| Formula | Symmetry | Method | Result |
|---|---|---|---|
| CaBiVO5 | Pbca | DFT-r2SCAN | electron occupation of the 6s subshell per bismuth atom 1.7; VBM-referenced center of mass of the occupied Bi 6s partial DOS -7.59 eV; electron occupation of the 6p subshell per bismuth atom 1.4; VBM-referenced center of mass of the occupied Bi 6p partial DOS -3.02 eV; electron occupation of the 3d subshell per vanadium atom 2.9; VBM-referenced center of mass of the occupied V 3d partial DOS -3.02 eV |
| LaRh2Zn2 | I4/mmm | DFT-r2SCAN | electron occupation of the 3d subshell per zinc atom 10; occupied Zn 3d band center relative to the Fermi level -7.18 eV |
| Yb2SI2 | R-3m | r²SCAN+rVV10 | electron occupation of the 5d subshell per ytterbium atom 1.6; electron occupation of the 4f subshell per ytterbium atom 13.9; VBM-referenced center of mass of the occupied Yb 4f partial DOS -0.17 eV; electron occupation of the 3p subshell per sulfur atom 4.6; VBM-referenced center of mass of the occupied S 3p partial DOS -4.77 eV; electron occupation of the 5p subshell per iodine atom 5.2 |
| MnRuAs | Pnma | DFT-r2SCAN | electron occupation of the 3d subshell per manganese atom 5.5; occupied Mn 3d band center relative to the Fermi level -3.28 eV; electron occupation of the 4d subshell per ruthenium atom 7.4; occupied Ru 4d band center relative to the Fermi level -2.80 eV; electron occupation of the 4s subshell per arsenic atom 1.6; occupied As 4s band center relative to the Fermi level -12.70 eV |
| trigonal CsAgB2Cl8 | P-3 | r²SCAN+rVV10 | electron occupation of the 5p subshell per cesium atom 6.0; VBM-referenced center of mass of the occupied Cs 5p partial DOS -6.45 eV; electron occupation of the 4d subshell per silver atom 9.9; VBM-referenced center of mass of the occupied Ag 4d partial DOS -1.50 eV; electron occupation of the 2p subshell per boron atom 2.1; electron occupation of the 3p subshell per chlorine atom 5.3 |
| trigonal Sc2Au3Zn | P-3m1 | DFT-r2SCAN | electron occupation of the 3d subshell per scandium atom 2.0; occupied Sc 3d band center relative to the Fermi level -2.65 eV; electron occupation of the 5d subshell per gold atom 9.6; occupied Au 5d band center relative to the Fermi level -5.17 eV; electron occupation of the 3d subshell per zinc atom 10; occupied Zn 3d band center relative to the Fermi level -7.53 eV |
| tetragonal PaTc2Ga | P4/mmm | DFT-r2SCAN | electron occupation of the 4s subshell per gallium atom 1.0; occupied Ga 4s band center relative to the Fermi level -7.07 eV; electron occupation of the 4p subshell per gallium atom 2.0; occupied Ga 4p band center relative to the Fermi level -2.94 eV |
| cubic ZnCo4S8 | F-43m | DFT-r2SCAN | electron occupation of the 3d subshell per zinc atom 9.9; occupied Zn 3d band center relative to the Fermi level -7.11 eV; electron occupation of the 3d subshell per cobalt atom 7.6; occupied Co 3d band center relative to the Fermi level -1.74 eV; electron occupation of the 3p subshell per sulfur atom 4.5; occupied S 3p band center relative to the Fermi level -3.52 eV |
| orthorhombic Rb2KNpO5 | Immm | DFT-r2SCAN | electron occupation of the 5f subshell per neptunium atom 3.5; VBM-referenced center of mass of the occupied Np 5f partial DOS -2.03 eV; electron occupation of the 2p subshell per oxygen atom 4.7; VBM-referenced center of mass of the occupied O 2p partial DOS -2.00 eV |
| cubic Ti3V | Fm-3m | DFT-r2SCAN | electron occupation of the 3d subshell per titanium atom 3.0; occupied Ti 3d band center relative to the Fermi level -1.06 eV; electron occupation of the 3d subshell per vanadium atom 3.9; occupied V 3d band center relative to the Fermi level -1.23 eV |
| La2PdAu3Ga4 | P-4m2 | DFT-r2SCAN | electron occupation of the 5d subshell per lanthanum atom 2.1; occupied La 5d band center relative to the Fermi level -2.50 eV; electron occupation of the 4f subshell per lanthanum atom 0.2; occupied La 4f band center relative to the Fermi level -1.95 eV; electron occupation of the 4d subshell per palladium atom 9.3; occupied Pd 4d band center relative to the Fermi level -3.17 eV |
| monoclinic Na2PaPuSe4 | P2/m | r²SCAN+rVV10 | electron occupation of the 4p subshell per selenium atom 4.6; occupied Se 4p band center relative to the Fermi level -3.65 eV |
| tetragonal YCoC | P4/mmm | DFT-r2SCAN | electron occupation of the 4d subshell per yttrium atom 2.0; electron occupation of the 3d subshell per cobalt atom 7.7; occupied Co 3d band center relative to the Fermi level -2.32 eV; electron occupation of the 2p subshell per carbon atom 3.5; occupied C 2p band center relative to the Fermi level -3.15 eV |
| ScHf4TaGe4 | P4/m | DFT-r2SCAN | electron occupation of the 3d subshell per scandium atom 1.9; occupied Sc 3d band center relative to the Fermi level -1.51 eV; electron occupation of the 5d subshell per hafnium atom 3.2; occupied Hf 5d band center relative to the Fermi level -2.32 eV; electron occupation of the 5d subshell per tantalum atom 4.0; occupied Ta 5d band center relative to the Fermi level -1.80 eV |
| orthorhombic Ti2Ta2NbB6 | Cmmm | DFT-r2SCAN | electron occupation of the 3d subshell per titanium atom 2.9; occupied Ti 3d band center relative to the Fermi level -2.22 eV; electron occupation of the 5d subshell per tantalum atom 3.9; occupied Ta 5d band center relative to the Fermi level -2.95 eV; electron occupation of the 4d subshell per niobium atom 4.1; occupied Nb 4d band center relative to the Fermi level -3.96 eV |
| cubic Bi2Pt2O7 | Fd-3m | DFT-r2SCAN | electron occupation of the 6s subshell per bismuth atom 1.8; VBM-referenced center of mass of the occupied Bi 6s partial DOS -9.15 eV; electron occupation of the 6p subshell per bismuth atom 1.3; VBM-referenced center of mass of the occupied Bi 6p partial DOS -4.85 eV; electron occupation of the 5d subshell per platinum atom 7.6; VBM-referenced center of mass of the occupied Pt 5d partial DOS -4.37 eV |
| tetragonal Ba2MgAg3Al4 | P-4m2 | DFT-r2SCAN | electron occupation of the 5p subshell per barium atom 6.0; occupied Ba 5p band center relative to the Fermi level -13.37 eV; electron occupation of the 4d subshell per silver atom 9.8; occupied Ag 4d band center relative to the Fermi level -5.17 eV; electron occupation of the 3p subshell per aluminum atom 2.7; occupied Al 3p band center relative to the Fermi level -1.91 eV |
| hexagonal Ca3RuN3 | P6_3/m | DFT-r2SCAN | electron occupation of the 4d subshell per ruthenium atom 6.5; occupied Ru 4d band center relative to the Fermi level -3.97 eV; electron occupation of the 2p subshell per nitrogen atom 4.4; occupied N 2p band center relative to the Fermi level -3.76 eV |
| tetragonal Li5TlO4 | P4_2/nmc | DFT-r2SCAN | electron occupation of the 6s subshell per thallium atom 0.9; VBM-referenced center of mass of the occupied Tl 6s partial DOS -4.97 eV; electron occupation of the 6p subshell per thallium atom 0.9; VBM-referenced center of mass of the occupied Tl 6p partial DOS -2.19 eV; electron occupation of the 2p subshell per oxygen atom 5.3; VBM-referenced center of mass of the occupied O 2p partial DOS -1.22 eV |
| C4H4N4O2 | Pccn | r²SCAN+rVV10 | electron occupation of the 2p subshell per carbon atom 2.5; VBM-referenced center of mass of the occupied C 2p partial DOS -5.83 eV; electron occupation of the 1s subshell per hydrogen atom 0.6; VBM-referenced center of mass of the occupied H 1s partial DOS -6.69 eV; electron occupation of the 2p subshell per oxygen atom 4.4; VBM-referenced center of mass of the occupied O 2p partial DOS -3.31 eV |
| Y3PdZn3Si2 | P-62m | DFT-r2SCAN | electron occupation of the 3p subshell per silicon atom 3.5; occupied Si 3p band center relative to the Fermi level -2.50 eV |
| monoclinic Rb2AcNp2O7 | P2_1 | r²SCAN+U | electron occupation of the 4p subshell per rubidium atom 5.9; VBM-referenced center of mass of the occupied Rb 4p partial DOS -10.94 eV; electron occupation of the 6d subshell per actinium atom 1.0; VBM-referenced center of mass of the occupied Ac 6d partial DOS -3.82 eV; electron occupation of the 5f subshell per actinium atom 0.4; VBM-referenced center of mass of the occupied Ac 5f partial DOS -3.22 eV |
| monoclinic MnPd3Sn | C2/c | DFT-r2SCAN | electron occupation of the 5p subshell per tin atom 2.9; occupied Sn 5p band center relative to the Fermi level -3.94 eV |
| hexagonal DyMn6Ge6 | P6/mmm | DFT-r2SCAN | electron occupation of the 4p subshell per germanium atom 2.9; occupied Ge 4p band center relative to the Fermi level -3.52 eV |
| TiPdCuGa | F-43m | DFT-r2SCAN | electron occupation of the 4s subshell per gallium atom 1.2; occupied Ga 4s band center relative to the Fermi level -7.31 eV; electron occupation of the 4p subshell per gallium atom 2.8; occupied Ga 4p band center relative to the Fermi level -3.36 eV |
| Cs2CuNi3F12 | R-3m | r²SCAN+U | electron occupation of the 2p subshell per fluorine atom 5.7; occupied F 2p band center relative to the Fermi level -3.18 eV |
| hexagonal Mo15Se19 | P6_3/m | DFT-r2SCAN | electron occupation of the 4d subshell per molybdenum atom 5.2; occupied Mo 4d band center relative to the Fermi level -2.44 eV; electron occupation of the 4p subshell per selenium atom 4.3; occupied Se 4p band center relative to the Fermi level -3.13 eV |
| orthorhombic Sm3RuO7 | Amm2 | DFT-r2SCAN | electron occupation of the 5d subshell per samarium atom 1.2; VBM-referenced center of mass of the occupied Sm 5d partial DOS -2.70 eV; electron occupation of the 4d subshell per ruthenium atom 5.5; VBM-referenced center of mass of the occupied Ru 4d partial DOS -4.08 eV; electron occupation of the 2p subshell per oxygen atom 4.9; VBM-referenced center of mass of the occupied O 2p partial DOS -2.35 eV |
| cubic Fr2RbScCl6 | Fm-3m | r²SCAN+rVV10 | electron occupation of the 4p subshell per rubidium atom 6.0; VBM-referenced center of mass of the occupied Rb 4p partial DOS -8.20 eV; electron occupation of the 3d subshell per scandium atom 1.5; electron occupation of the 3p subshell per chlorine atom 5.6; VBM-referenced center of mass of the occupied Cl 3p partial DOS -0.98 eV |
| tetragonal Ba2Rh4Sn3Sb | P-4m2 | DFT-r2SCAN | electron occupation of the 5p subshell per tin atom 2.8; occupied Sn 5p band center relative to the Fermi level -2.88 eV; electron occupation of the 5s subshell per antimony atom 1.6; occupied Sb 5s band center relative to the Fermi level -9.73 eV; electron occupation of the 5p subshell per antimony atom 3.5; occupied Sb 5p band center relative to the Fermi level -3.32 eV |
| tetragonal Ti2Pd3Cu | P4mm | DFT-r2SCAN | electron occupation of the 3d subshell per titanium atom 2.8; occupied Ti 3d band center relative to the Fermi level -2.23 eV; electron occupation of the 4d subshell per palladium atom 9.2; occupied Pd 4d band center relative to the Fermi level -3.49 eV; electron occupation of the 3d subshell per copper atom 9.7; occupied Cu 3d band center relative to the Fermi level -3.10 eV |
| rhombohedral ordered Mg0.75Cd0.25I2 | R-3m | r²SCAN+rVV10 | electron occupation of the 4d subshell per cadmium atom 10; VBM-referenced center of mass of the occupied Cd 4d partial DOS -7.64 eV; electron occupation of the 5p subshell per iodine atom 5.6; VBM-referenced center of mass of the occupied I 5p partial DOS -1.48 eV |